DFT results

BiIn3Se [P2_1/m] | r²SCAN+rVV10 | conventional cell volume 299.6 Å³ | number of formula units Z 2
BaZnF4 [Cmc21] | vdW-DF3-opt2 | unit cell volume (Z = 4) 356.4 Å³